DFT results

With HSE06, we obtain for LiCdO in R-3m, no. 166 a volume of the unit cell (hexagonal axes, Z = 6) of 272.0 Å³ and a volume per atom of 15.11 Å³. With N12, we obtain for CrB-type YGe in Cmcm, no. 63 a volume of the unit cell of 173.1 Å³ and a number of atoms in the cell of 8. Calculations on BN in Fmm2, no. 42 with GFN1-xTB (tight binding) yield a volume of the unit cell (Z = 4) of 74.28 Å³. Calculations on AgBiTe2 in R-3m, no. 166 with r2SCAN+rVV10 yield a volume of the unit cell (hexagonal axes, 12 atoms) of 349.7 Å³. Calculations on BaCo2Si2 in I4/mmm, no. 139 with GGA-PBEsol yield a volume of the unit cell (Z = 2) of 179.4 Å³. Calculations on FeCo2Ni9 in P4/mmm, no. 123 with r²SCAN yield a volume of the unit cell (Z = 1) of 128.5 Å³ and a volume per atom of 10.71 Å³. Calculations on Sr2Au3Ag in Cm, no. 8 with GGA-PBEsol yield a volume of the unit cell of 286.9 Å³ and a number of formula units Z of 2. Calculations on Tl2Ti2O7 in C2/m with r²SCAN yield a volume of the unit cell of 321.2 Å³ and a number of formula units Z of 2. With r²SCAN, we obtain for BaMgGe in F-43m, no. 216 a volume of the unit cell of 393.3 Å³ and a number of atoms in the cell of 12. Calculations on HBr phase III in Cmc21 with optB86b-vdW yield a volume of the unit cell of 174.3 Å³, a number of formula units Z of 4 and a volume per atom of 21.79 Å³. Calculations on ZrSe2 in P21/c, no. 14 with GFN1-xTB (tight binding) yield a volume of the unit cell (12 atoms) of 279.4 Å³. With optB88-vdW, we obtain for Pb3Zn2SeTe4 in R3m a volume of the unit cell (hexagonal axes) of 1098 Å³ and a number of atoms in the cell of 30.